DFT results

Formula, Space group, Theory, "Cell volume (hexagonal axes, Z = 6) [Å³]"
ZrS2, R-3m, rev-vdW-DF2, 410.6